First-principles data

Task: estimate the DFT-r2SCAN result for HfCuLiSe3 [No. 36].
Answer: cell volume (Z = 4) 514.3 Å³

Task: estimate the DFT-PBEsol result for CdAg4Au4 [No. 139].
Answer: volume of the unit cell 307.0 Å³ and number of atoms in the cell 18

Q: What does HSEsol give for ZrBi8Y7Ca8Se32 [No. 12]?
A: The unit cell volume is 3100 Å³, the number of formula units Z is 2 and the volume per atom is 27.68 Å³.

Task: estimate the DFT-HSE06 result for InV2O5 [Cmcm].
Answer: unit-cell volume 384.3 Å³ and number of formula units Z 4